Task: estimate the DFT (LDA) result for galena (lead(II) sulfide).
Answer: isotropic shear modulus 33.3 GPa, isotropic Young's modulus 85.2 GPa, isotropic Poisson's ratio 0.279, elastic constant C11 162 GPa, elastic constant C12 15.1 GPa and elastic constant C13 15.1 GPa
Measurements on it find a shear modulus of 33 GPa (cubic, polycrystal, 293 K), a Young's modulus of 70.2 GPa (300 K, ultrasonic pulse-echo), a Poisson's ratio of 0.28 (galena, isotropic mean value for mineral), a C11 of 126.1 GPa (rock salt, 300 K) and a C12 of 28.9 GPa (galena, 298 K).

Q: What does r²SCAN with HSE06 band edges give for chromium replacing zinc in CuGaSe3Zn [Cm]?
A: The zero phonon line (electron capture at charge +1) is 0.92 eV, the relaxation energy (electron capture at charge +1) is 0.12 eV, the emission peak if radiative (electron capture at charge +1) is 0.79 eV and the emission width at 300 K (electron capture at charge +1) is 0.19 eV.

Q: What does r²SCAN with spin–orbit coupling give for holes in La6Ge3S14 [P3]?
A: The Seebeck coefficient at 900 K (doping 1e+18 per cm³) is 666 μV/K, the Seebeck coefficient at 900 K (doping 1e+19 per cm³) is 472 μV/K, the Seebeck coefficient at 900 K (doping 1e+20 per cm³) is 272 μV/K and the Seebeck coefficient at 900 K (doping 1e+21 per cm³) is 51 μV/K.

Q: What does DFT-r2SCAN give for CrSn3V12 [Pmmm]?
A: The log moment slope with log volume is 7.87 and the hydrostatic bulk modulus is 128 GPa.

Q: What does OFR2 give for CuInSTe [I2_12_12_1]?
A: The volume is 25 Å³ per atom.

Task: estimate the DFT-r2SCAN result for Mg8PdZn3 [P2].
Answer: states at the Fermi level 0.34 per eV per atom

Q: What does r²SCAN with spin–orbit coupling give for Li2MnS6V2 [C2/m]?
A: The orbital moments (spins along b, V) is -0.032 μB.

Task: estimate the DFT-HSE06 result for Cu2MgMn4O24P6 [P1].
Answer: calculated band gap 2.9 eV

Q: What does DFT-r2SCAN give for orthorhombic O3SrTc?
A: The density is 6.27 g/cm³, the energy above competing phases is -61 meV/atom and the cohesive energy is 5.74 eV/atom.

Task: estimate the DFT-r2SCAN result for CuGaLa2 [P4/mmm].
Answer: interband ε2 (3 eV) 9.2 and interband ε2 (5 eV) 8.3

Task: estimate the r²SCAN+rVV10 result for trigonal HfTe2 (0001)/α-GaGeTe (0001).
Answer: shortest distance across 4.07 Å and interface dipole 0.258 eV

Task: estimate the r²SCAN+rVV10 shifted to the HSE06 gap result for bayerite (aluminium hydroxide).
Answer: refractive index at 589 nm (along b) 1.58, refractive index at 589 nm (at 36° from c) 1.59 and refractive index at 589 nm (at 19° from a) 1.60
In the lab, Al(OH)3 (bayerite, P21/c) shows a refractive index of 1.583 (at 589 nm, average index).

Q: What does r²SCAN+rVV10 give for BiTe4Y5 [I4/mmm]?
A: The resistivity times mean free path along worst axis is 18.8 ×10⁻¹⁶ Ω m².

Task: estimate the DFT-r2SCAN result for CuF6HgRb [Imma].
Answer: energy above hull 0.0 meV/atom, cohesive energy 3.17 eV/atom, density 5.55 g/cm³ and formation energy with spin-orbit coupling -2.008 eV/atom

Task: estimate the HSE06 with spin–orbit coupling result for CB electrons in CaN2Zn2 [P-3m1].
Answer: Seebeck coefficient at 300 K (doping 1e+18 per cm³) -278 μV/K, Seebeck coefficient at 300 K (doping 1e+19 per cm³) -110 μV/K and Seebeck coefficient at 300 K (doping 1e+20 per cm³) -30 μV/K

Task: estimate the DFT-r2SCAN result for GaInO5Zn2 [Cm].
Answer: elastic constant (C46) -0.3 GPa